Compound, Space group, System, Functional, Remark, Result, measured
Zr3Ru4Ga, "P4/mmm, no. 123", -, r²SCAN, -, volume 16.4 Å³ per atom, -
HfS2, "R-3m, no. 166", -, r²SCAN with spin–orbit coupling, -, valence spin splitting 0.00 meV; valence spin splitting coefficient α 0.00 eV Å; conduction spin splitting 0.00 meV; conduction spin splitting coefficient α 0.00 eV Å, -
InGa3Te2S2, "P3m1, no. 156", P = 1.5 GPa, r²SCAN+D3(BJ), -, lowest optical phonon at the zone centre (negative if imaginary) 25.18 cm⁻¹, -
Sn3HgZn3S7, "R3m, no. 160", -, GGA-PBEsol, -, formation energy -0.40 eV per atom, -
NaYSiO4, "Pnma, no. 62", -, r²SCAN shifted to the HSE06 gap, -, refractive index at 589 nm (along a) 1.70; refractive index at 589 nm (along b) 1.68; refractive index at 589 nm (along c) 1.67, "NaYSiO4 (hexagonal): refractive index 1.832 (at 589 nm, in the basal plane), refractive index 1.804 (at 589 nm, along c)"
amorphous La32Lu30Al20Hf18 oxide, -, -, r²SCAN+rVV10, a learned potential made the glass, density 7.28 g/cm³, -
Zr4PN2, "Cmcm, no. 63", -, r²SCAN, -, interband ε2 (0.5 eV) 56; interband ε2 (0.75 eV) 44; interband ε2 (1 eV) 45; interband ε2 (1.25 eV) 29; interband ε2 (1.5 eV) 29; interband ε2 (2 eV) 21, -
TlMnCl3, "Pnma, no. 62", -, HSE, -, sizes of the largest moments within atomic spheres (Mn) 4.48 μB, "TlMnCl3 (phase not stated): ordered moment 4.7 μB (for Mn, 77 K)"
Bi2Si3O9, P63/m, -0.75% biaxial strain in the (10-10) plane, r²SCAN, -, volume 13.6 Å³ per atom, -
TlBiSnBr6, "P4_2nm, no. 102", -, r²SCAN+rVV10, -, field gradient Vzz (Tl) -2.29 ×10²¹ V/m²; field gradient's asymmetry (Tl) 0.91; field gradient Vzz (Bi) -8.65 ×10²¹ V/m²; field gradient's asymmetry (Bi) 0.64; quadrupole coupling size (Bi) 88.2 MHz; highest NQR line (Bi) 14.2 MHz, -
Zr5PdIn4, P4/mmm, -, r²SCAN, -, states at the Fermi level 0.60 per eV per atom, -
Fe2Pd2Pt, Immm, -, r²SCAN, -, "sizes of spin moments (with spin-orbit coupling, Fe) 3.37 μB; sizes of spin moments (with spin-orbit coupling, Pd) 0.33 μB; sizes of spin moments (with spin-orbit coupling, Pt) 0.42 μB; net spin moment (with spin-orbit coupling) 7.54 μB per formula unit", -